Simulation summary

formula & symmetry & theory & remark & result \\
\hline
NaLiV2S4 & P-3m1 & HSE06 & - & unit cell volume 120.3 Å³; number of formula units Z 1; volume per atom 15.04 Å³ \\
Mg4Zn3CdTe8 & C2 & LDA & - & unit cell volume (32 atoms) 989.6 Å³; volume per atom 30.92 Å³ \\
PbGeO4 & Cmmm & r2SCAN & - & unit cell volume (Z = 2) 139.1 Å³ \\
SrMgPt₂Si₂ & P-3m1, #164 & PBEsol & - & unit cell volume 113.3 Å³; number of atoms in the cell 6 \\
ZnGa2As2 & Cmmm & LDA & - & unit cell volume (10 atoms) 180.5 Å³ \\
RuMo₂Al & Fm-3m, #225 & PBE & - & unit cell volume 243.5 Å³; number of formula units Z 4 \\
CuInBr4 & C2/m & SevenNet-l3i5+D3(BJ) (machine-learned potential) & - & unit cell volume 321.5 Å³; number of atoms in the cell 12 \\
FeCrF6 & P21/c & HSE06 & - & unit cell volume 208.2 Å³; number of formula units Z 2 \\
HfZrSn₂S₈ & Pm, #6 & r2SCAN+D3(BJ)-ATM & - & unit cell volume 277.8 Å³; number of formula units Z 1; volume per atom 23.15 Å³ \\
ScBr2Cl & C2/m & r2SCAN+D3(BJ) & - & unit cell volume 468.4 Å³; number of atoms in the cell 16 \\
YPb₃ & Pm-3m, #221 & LDA & - & unit cell volume 106.9 Å³; number of atoms in the cell 4; volume per atom 26.74 Å³ \\
TaSbS₅ & Amm2, #38 & SevenNet-0 (machine-learned potential) & doubtful: it relaxed to a cell whose proportions differ from the given one's by over 8% & unit cell volume 367.3 Å³; number of formula units Z 2 \\